MgZn₂O₃ (space group I4/mmm, No. 139)
functional: rigid-ion Morse (force field)
unit cell volume: 110.5 Å³
number of formula units Z: 2
volume per atom: 9.210 Å³

ScInPbCl6 (space group P312)
functional: r²SCAN
unit cell volume: 287.1 Å³
number of atoms in the cell: 9

beta-boron trioxide (space group Cmc2₁, No. 36)
functional: r²SCAN+rVV10
unit cell volume (20 atoms): 147.6 Å³

AuAg₂In (space group P3m1, No. 156)
functional: GGA-PBEsol
unit cell volume: 72.49 Å³
number of formula units Z: 1

Ta₃Pb (space group P4/mmm, No. 123)
functional: GGA-PBEsol
unit cell volume (4 atoms): 75.65 Å³

CaNi₂PdZn₂ (space group P3̄m1, No. 164)
functional: HSE
unit cell volume: 97.45 Å³
number of formula units Z: 1
volume per atom: 16.24 Å³

Pd₂FePt₃Co₂Ni₂ (space group I4mm, No. 107)
functional: PET-OMat-S (machine-learned potential)
unit cell volume: 535.1 Å³
number of formula units Z: 4

CdZn₂HgSe₃Te (space group Cm, No. 8)
functional: r²SCAN
unit cell volume: 436.9 Å³
number of formula units Z: 2

W₂MoReS₈ (space group Pmm2, No. 25)
functional: PBE+D3(BJ)
unit cell volume (12 atoms): 207.0 Å³
volume per atom: 17.25 Å³

Sr₂NiRu₃Ge₄ (space group C222, No. 21)
functional: HSE
unit cell volume: 375.9 Å³
number of atoms in the cell: 20

Ag₂AuSn₅P₆ (space group I4̄2m, No. 121)
functional: r²SCAN
unit cell volume (Z = 4): 1295 Å³

CaPbCu₂F₈ (space group I4̄, No. 82)
functional: r²SCAN+U
unit cell volume: 331.7 Å³
number of atoms in the cell: 24

Rh3CdInPb (space group P3m1)
functional: r²SCAN
unit cell volume: 101.8 Å³
number of formula units Z: 1

Ru₂TiAl (space group Pmma, No. 51)
functional: r²SCAN
unit cell volume: 110.7 Å³
number of formula units Z: 2

SrLaN (space group P4/nmm)
functional: SG4
unit cell volume: 176.3 Å³
number of formula units Z: 2
volume per atom: 29.38 Å³

La₂NiTiO₆ (space group Fm3̄m, No. 225)
functional: MACE-MPA-0 (machine-learned potential)
remark: not the ground state
unit cell volume (Z = 4): 488.1 Å³